DFT results

## N<sub>3</sub>Ti<sub>2</sub>Zr [Immm]
PBE results
mean separation ⟨d⟩ between titanium and its 6 closest neighbors: 2.174 Å